Computed values

BiMn7O12 (Cm) by r2SCAN+U => magnetization M 1.40 μB per atom
BaFeCl4 (I4122) by r2SCAN+U+rVV10 => magnetization M 0.00 μB per atom
AgAlTeSe (I2_12_12_1) by r2SCAN meta-GGA => magnetization M 0.00 μB per atom
CsPdPu2S4 (Cmcm) by r2SCAN meta-GGA => magnetization M 1.13 μB per atom
Sr3Ca3Ru4O14 (P1) by r2SCAN meta-GGA => magnetization M 0.33 μB per atom
Cr2PdNi3P3 (Amm2) by PBEsol+SOC => magnetization M 0.43 μB per atom
LaBiW2O9 (C2/c) by r2SCAN meta-GGA => magnetization M 0.00 μB per atom
Ni3InSnS2 (R-3m) by r2SCAN meta-GGA => magnetization M 0.04 μB per atom